At the r2SCAN+rVV10 level, cubic TiN (100) grown on pyrite-type RuTe2 (100) shows a shortest distance across of 2.92 Å and an interface dipole of -1.75 eV.

According to r2SCAN+rVV10, tetragonal NbAs (101) grown on zircon-type GdVO4 (100) has a shortest distance across of 2.04 Å and an interface dipole of -0.0555 eV.

According to r2SCAN+rVV10, hexagonal WC (10-10) grown on half-Heusler VFeSb (100) has a shortest distance across of 1.91 Å and an interface dipole of 1.36 eV.

According to r2SCAN+rVV10, Fm-3m Al(111) on P63/mmc WS2(0001) has a shortest distance across of 3.09 Å and an interface dipole of -0.391 eV.